First-principles data

crystal  symmetry  method  remark  result  experiment
triclinic P2 Rh1 Si3  P1  DFT (r2SCAN)  signs depend on the cell's orientation  d21 0.8 pC/N; d22 -0.6 pC/N; d23 -0.1 pC/N; d24 0.3 pC/N; d25 -0.4 pC/N; d26 0.5 pC/N  -
orthorhombic Mg1 S2 Zn1  Pmc2_1  DFT (r2SCAN)  signs depend on the cell's orientation  d15 -8.5 pC/N; d24 -6.8 pC/N; d31 -2.5 pC/N; d32 -3.3 pC/N; d33 5.6 pC/N  -
Mg4Te3Se  R3m  r2SCAN+rVV10 and r2SCAN  signs depend on the cell's orientation  d15 5.0 pC/N; d22 -3.0 pC/N; d31 2.3 pC/N; d33 -4.9 pC/N  -
rhombohedral Cd1 Mg1 O2  R3m  DFT (r2SCAN)  signs depend on the cell's orientation  d15 15.4 pC/N; d22 5.5 pC/N; d31 3.9 pC/N; d33 -6.3 pC/N  -
rhombohedral Sb1 Sc1 Se3  R3m  r2SCAN+rVV10 and r2SCAN  signs depend on the cell's orientation  d15 15.9 pC/N; d22 17.4 pC/N; d31 2.1 pC/N; d33 15.2 pC/N  -
trigonal F6 Ga1 In1 Mn1  P312  r2SCAN+U and HSE06  signs depend on the cell's orientation  d14 11.3 pC/N; d22 -14.5 pC/N  -
Sr3B6O11F2  P21  DFT (r2SCAN)  signs depend on the cell's orientation  d34 -2.6 pC/N; d36 1.1 pC/N  -
orthorhombic Ca1 Mg2 N4 W1  Pmn2_1  DFT (r2SCAN)  signs depend on the cell's orientation  d15 1.5 pC/N; d24 7.8 pC/N; d31 8.5 pC/N; d32 2.8 pC/N; d33 -15.0 pC/N  -
hexagonal Ga1 La3 Mn1 S7  P6_3  r2SCAN and HSE06  signs depend on the cell's orientation  d14 1.4 pC/N; d15 -3.1 pC/N; d31 -17.4 pC/N; d33 50.1 pC/N  -
monoclinic lanthanum calcium borate (CaLa2B10O19)  C2  DFT (r2SCAN)  signs depend on the cell's orientation  d14 9.6 pC/N; d16 -1.6 pC/N; d21 -0.7 pC/N; d22 -1.0 pC/N; d23 -0.7 pC/N; d25 2.2 pC/N  -
hexagonal lanthanum carbonate fluoride (La(CO3)F)  P-62m  DFT (r2SCAN)  signs depend on the cell's orientation  d11 -11.7 pC/N  -
HoAgSe2  P212121  DFT (r2SCAN)  signs depend on the cell's orientation  d14 -1.1 pC/N; d25 1.5 pC/N; d36 5.2 pC/N  -
Ca3LaAs3  P213  r2SCAN+rVV10 and r2SCAN  signs depend on the cell's orientation  d14 9.2 pC/N  -
tetragonal Cd1 Ge2 Mg1 P4  I-4  DFT (r2SCAN)  signs depend on the cell's orientation  d14 2.1 pC/N; d15 0.7 pC/N; d31 1.0 pC/N; d36 1.4 pC/N  -
tetragonal LB4 (Li2B4O7)  I4_1cd  DFT (r2SCAN)  signs depend on the cell's orientation  d15 -6.4 pC/N; d31 2.0 pC/N; d33 -20.4 pC/N  piezoelectric coefficient d15 = 8.07 pC/N (single crystal), piezoelectric coefficient d31 = -2.63 pC/N (single crystal, 298 K), piezoelectric coefficient d33 = 19.4 pC/N (single crystal)
trigonal As1 B1 O5 Pb1  P3_1  DFT (r2SCAN)  signs depend on the cell's orientation  d11 1.8 pC/N; d14 3.0 pC/N; d15 0.0 pC/N; d22 0.6 pC/N; d31 0.1 pC/N; d33 -1.6 pC/N  -
orthorhombic As1 Cu3 O6  Cmc2_1  r2SCAN and HSE06  signs depend on the cell's orientation  d15 -0.3 pC/N; d24 0.7 pC/N; d31 2.7 pC/N; d32 -0.3 pC/N; d33 2.7 pC/N  -
RhPSe  P213  DFT (r2SCAN)  signs depend on the cell's orientation  d14 1.8 pC/N  -
tetragonal Ag1 Ga1 Se4 Zn2  I-42m  DFT (r2SCAN)  signs depend on the cell's orientation  d14 -2.0 pC/N; d36 0.6 pC/N  -
tetragonal Cl1 Cu1 K4 O15 V5  P4  r2SCAN and HSE06  signs depend on the cell's orientation  d14 -0.8 pC/N; d15 9.2 pC/N; d31 -1.2 pC/N; d33 12.8 pC/N  -
monoclinic Ca2 O9 Sr1 Te3  P2_1  DFT (r2SCAN)  signs depend on the cell's orientation  d34 -7.7 pC/N; d36 3.5 pC/N  -
tetragonal Ni4 Sb4 Ti3  I-42m  DFT (r2SCAN)  signs depend on the cell's orientation  d14 -5.6 pC/N; d36 -5.4 pC/N  -
K4Al3Si3O12Cl  P-43n  DFT (r2SCAN)  signs depend on the cell's orientation  d14 -0.2 pC/N  -
monoclinic Fe1 Se4 V2  Cm  r2SCAN+U and HSE06  signs depend on the cell's orientation  d21 0.2 pC/N; d22 -1.9 pC/N; d23 0.8 pC/N; d24 3.1 pC/N; d25 1.5 pC/N; d26 0.4 pC/N  -